Simulation summary

1. Ru$_2$CaB$_2$ (space group C2/c, #15): r²SCAN nearest neighbours (Ru–B) 2.02 Å, nearest neighbours (Ca–B) 2.82 Å
2. Y$_4$N$_3$ (space group Pm$\bar{3}$m, #221): r²SCAN nearest neighbours (Y–N) 2.45 Å
3. FrAgPaS3 (space group Cmcm): r2SCAN+rVV10 nearest neighbours (Ag–S) 2.50 Å, nearest neighbours (Pa–S) 2.77 Å, nearest neighbours (Fr–S) 3.57 Å
4. GaZnAu$_5$ (space group Cmcm, #63): r²SCAN nearest neighbours (Au–Ga) 2.47 Å, nearest neighbours (Au–Zn) 2.70 Å
5. Al$_2$Te$_2$Se (space group Imm2, #44): r2SCAN+rVV10 nearest neighbours (Al–Se) 2.33 Å, nearest neighbours (Al–Te) 2.65 Å
6. NiBaSi (space group P4/nmm, #129): r2SCAN+rVV10 nearest neighbours (Ni–Si) 2.27 Å, nearest neighbours (Ba–Si) 3.34 Å
7. Al$_6$GaZn$_5$ (space group P2/m, #10): r²SCAN nearest neighbours (Zn–Zn) 2.75 Å, nearest neighbours (Al–Al) 2.77 Å, nearest neighbours (Zn–Al) 2.77 Å, nearest neighbours (Ga–Al) 2.80 Å
8. Na4In3RuO8 (space group R-3m): r²SCAN nearest neighbours (Ru–O) 2.12 Å, nearest neighbours (In–O) 2.19 Å, nearest neighbours (Na–O) 2.40 Å
9. Pt$_3$Ni$_2$Nb$_3$ (space group Immm, #71): r²SCAN nearest neighbours (Nb–Ni) 2.59 Å, nearest neighbours (Ni–Pt) 2.65 Å, nearest neighbours (Pt–Pt) 2.80 Å, nearest neighbours (Nb–Pt) 2.81 Å
10. Al$_{12}$GaMg$_{16}$ (space group R3m, #160): r²SCAN nearest neighbours (Al–Al) 2.67 Å, nearest neighbours (Mg–Al) 2.86 Å, nearest neighbours (Mg–Ga) 2.86 Å, nearest neighbours (Mg–Mg) 3.00 Å
11. ZrBa$_2$GeO$_6$ (space group Fm$\bar{3}$m, #225): r²SCAN nearest neighbours (Ge–O) 1.94 Å, nearest neighbours (Zr–O) 2.11 Å, nearest neighbours (Ba–O) 2.86 Å
12. KFe$_4$HC$_{13}$O$_{13}$ (space group Cc, #9): r2SCAN+rVV10 nearest neighbours (C–O) 1.15 Å, nearest neighbours (Fe–H) 1.64 Å, nearest neighbours (Fe–C) 1.73 Å, nearest neighbours (K–O) 2.70 Å